DFT results

CdSnS2 (P4/mmm), gallium atom occupying a tin lattice site (Ga_{Sn}), 1 in 8 by vdW-DF-C09 → density of states within about 0.4 eV of the Fermi energy 0.184 states/eV per atom
Mg2Ag3In (P-3m1) by r²SCAN → density of states within about 0.4 eV of the Fermi energy 0.214 states/eV per atom
ordered Sn0.125Si0.875 (P21/m), neutral interstitial fluorine (F_{i}), 32-atom cell by LDA → density of states within about 0.4 eV of the Fermi energy 0.079 states/eV per atom
Hf3Zr3CN5 (P3m1), neutral N vacancy (site 5 of 5), 36-atom cell by HSE06 → density of states within about 0.4 eV of the Fermi energy 0.221 states/eV per atom
FeCo2Ni9 (P4/mmm) by r²SCAN → density of states within about 0.4 eV of the Fermi energy 0.951 states/eV per atom, DOS spin polarization near E_F -70.76 %, elastic tensor component C11 224.5 GPa, elastic tensor component C12 244.6 GPa, elastic tensor component C13 166.4 GPa, elastic tensor component C33 307.1 GPa
Pd8Zn2Se (P4/mmm), bromine atom occupying a selenium lattice site (Br_{Se}), 1 in 4 by r²SCAN → density of states within about 0.4 eV of the Fermi energy 0.644 states/eV per atom
ordered Ba5In0.5Ga0.5 (I4/mmm) by LDA → density of states within about 0.4 eV of the Fermi energy 1.457 states/eV per atom
A15 Mo3Sn (Pm-3n), magnesium atom occupying a molybdenum lattice site (Mg_{Mo}), 1 in 24 by rev-vdW-DF2 → density of states within about 0.4 eV of the Fermi energy 0.567 states/eV per atom
Al3B5N6As2 (Pmm2) by r2SCAN+D3(BJ) → density of states within about 0.4 eV of the Fermi energy 0.204 states/eV per atom
YFe2Al2 (I4/mmm), no spin by LDA → density of states within about 0.4 eV of the Fermi energy 1.141 states/eV per atom
MnFePtPd (Imm2) by HSE06 (remark: doubtful: it relaxed to a cell whose proportions differ from the given one's by over 8%) → density of states within about 0.4 eV of the Fermi energy 0.432 states/eV per atom, maximum spin magnetic moment on a single atom 4.415 μB
La2ScIr4Ga3 (C222), yttrium atom occupying a lanthanum lattice site (Y_{La}), 1 in 6 by r²SCAN → density of states within about 0.4 eV of the Fermi energy 0.513 states/eV per atom
ReMo2S3Se2Te (Cm) by rVV10 → density of states within about 0.4 eV of the Fermi energy 0.585 states/eV per atom, shear modulus (VRH average) 23.24 GPa, E_Hill 58.20 GPa, Γ-point frequency of the computational cell's topmost phonon branch 373.6 cm-1, Poisson's ratio from the Hill-averaged bulk and shear moduli 0.252
ordered ZrS1.2Te0.8 (P3m1) by r2SCAN+rVV10 → density of states within about 0.4 eV of the Fermi energy 0.259 states/eV per atom
HfZr3CN3 (Pm-3m), neutral N-on-C antisite, 32-atom cell by PBEsol → density of states within about 0.4 eV of the Fermi energy 0.306 states/eV per atom
LaNb2Al4 (I4/mmm), neutral La-on-Nb antisite, 28-atom cell by TM → density of states within about 0.4 eV of the Fermi energy 0.631 states/eV per atom
Zr2NbPt9 (P4/mmm), neutral niobium-on-platinum antisite defect (Nb_{Pt}) (site 2 of 4), 24-atom cell by SCAN → density of states within about 0.4 eV of the Fermi energy 0.522 states/eV per atom
Mg2CdSc6In3 (C2/m), +2.4% biaxial strain in the (100) plane, other dimensions held by r²SCAN → density of states within about 0.4 eV of the Fermi energy 0.831 states/eV per atom, strain energy per atom 12.14 meV atom⁻¹, avg. in-plane stress (+ = tension) 3.383 GPa
Pt5Ni3Si8 (Pm), ruthenium atom occupying a nickel lattice site (Ru_{Ni}) (site 1 of 3), 1 in 6 by OFR2 → density of states within about 0.4 eV of the Fermi energy 0.247 states/eV per atom
Co3AsO8 (R-3m), at 10 GPa by PBEsol → density of states within about 0.4 eV of the Fermi energy 0.693 states/eV per atom, DOS spin polarization near E_F -63.53 %, maximum spin magnetic moment on a single atom 0.499 μB
YZrTiNi9 (R3m), +2% biaxial strain in the (0001) plane, other dimensions held by HISS → density of states within about 0.4 eV of the Fermi energy 0.596 states/eV per atom
Sc6BiO12 (R-3), neutral bismuth interstitial (Bi_{i}), 38-atom cell by HSE06 (remark: doubtful: the average over energy may be far from the value at the Fermi level itself, and can even change the other way) → density of states within about 0.4 eV of the Fermi energy 0.066 states/eV per atom
PdZrMoSe6 (Cm), neutral selenium vacancy (V_{Se}) (site 5 of 6), 27-atom cell by LDA → density of states within about 0.4 eV of the Fermi energy 0.359 states/eV per atom
Ag3In3Te5Se (Cm) by r²SCAN → density of states within about 0.4 eV of the Fermi energy 0.396 states/eV per atom, shear modulus (VRH average) 20.51 GPa, E_Hill 54.78 GPa, Γ-point frequency of the computational cell's topmost phonon branch 144.5 cm-1, ΔH_mix relative to AgInSe2 (R-3m) and AgInTe2 (R-3m) 6.623 meV atom⁻¹, Poisson's ratio from the Hill-averaged bulk and shear moduli 0.336